Calculated properties

[r2SCAN+rVV10] Te2SO7 in Pmn21, #31: bulk modulus K = 38 GPa
[r2SCAN+rVV10] KAgZrTeSe2 in P21/m, #11: V_zz(Zr) = -3.84 ×10²¹ V/m², asymmetry parameter of the electric field gradient at Zr = 0.85, absolute value of the nuclear quadrupole coupling constant of zirconium = 16.3 MHz, highest zero-field quadrupole resonance frequency of the Zr nuclei = 4.43 MHz, V_zz(Te) = 22.4 ×10²¹ V/m², asymmetry parameter of the electric field gradient at Te = 0.36